First-principles data

r²SCAN+rVV10 gives TiBa₄Sb₄ [P4₂/nmc, tetragonal] a cell volume per atom of 40.2 Å³/atom.

r²SCAN with the gap of HSE06, with independent particles predicts that CaC2-type barium carbide has an optical constant k of the film at 193 nm of 0.44 and a film RI at 193 nm of 2.09.

r2SCAN gives AuAsSe [P1] a spectral position of the reflectivity minimum of 400 nm and a reflectance at the dip minimum of 38 %.

r2SCAN predicts that the (010) surface of Sr6Pt(CN2)2N3 [P21212] (ending in N over C, N and Sr) has a mean E_surf of 0.65 J m⁻² and an average isotropic surface stress (positive = tensile) of 0.3 N/m.

r²SCAN shifted to the HSE06 gap gives RhLiRb₂F₆ [Fm3̄m, cubic] an absorption threshold for vertical transitions at α = 10 μm⁻¹ of 7.55 eV, an α_direct at λ = 589 nm of 0.00 per μm and a maximum theoretical PV efficiency for a 0.5-micrometer-thick absorber (direct absorption only) of 0.0 %.

r2SCAN gives Al₃Ag [Pmmn, orthorhombic] an imaginary part of the dielectric constant due to interband transitions at 0.5 eV of 90, an imaginary part of the dielectric constant due to interband transitions at 0.75 eV of 74, an imaginary part of the dielectric constant due to interband transitions at 1 eV of 85, an imaginary part of the dielectric constant due to interband transitions at 1.25 eV of 77, an imaginary part of the dielectric constant due to interband transitions at 1.5 eV of 49 and an imaginary part of the dielectric constant due to interband transitions at 2 eV of 33.

HSE06 predicts that a Hᵢ⁰ center in Ti₂Si₃ [Fmmm, orthorhombic] (30-atom supercell) has a N(E) within ~0.4 eV of EF of 0.259 states/eV per atom.

r²SCAN with HSE06 band edges gives a Sn_Sb center in half-Heusler PtTbSb (defect formation energy minimized over growth conditions) a defect formation energy ΔHD,q (q = 0, EF = EV) of -0.03 eV and a defect formation energy ΔHD,q (q = -1, EF = EV) of -0.01 eV.

r²SCAN shifted to the HSE06 gap gives ThSrN₂ [R3̄m, rhombohedral] a n(E ⊥ c) at 589 nm of 2.99 and a refractive index n in the crystallographic c direction at λ = 589 nm of 2.66.

r²SCAN+U predicts that MoGaO₄ [I4₁md, tetragonal] has a magnitude of e²qQ/h at the Mo site of 3.09 MHz and a highest Mo NQR frequency of 0.909 MHz.

PET-OMat-S (machine-learned potential) predicts that Ni₂La₂O₅ [C2/c, monoclinic] (at a pressure of 6 GPa) has a cell volume per atom of 12.5 Å³/atom.

r²SCAN+rVV10 with HSE06 band edges gives a N_Te center in CdHgTe₂ [P4̄m2, tetragonal] a transition level ε(0/-1) measured from the VBM of 0.02 eV and a transition level ε(0/-1) measured down from the CBM of 0.70 eV.